Li1 O2 Tl3 (space group C2/m), (100) face | band alignment in G0W0 (on r2SCAN's bands) (remark: about 0.5 eV less on a face of like energy) | barrier for electrons from GaAs by G0W0 at the most stable face: 0.24 eV